Task: estimate the PET-OMat-S (machine-learned potential) result for orthorhombic Y2Se2Te in Immm.
Answer: unit cell volume (Z = 2) 323.8 Å³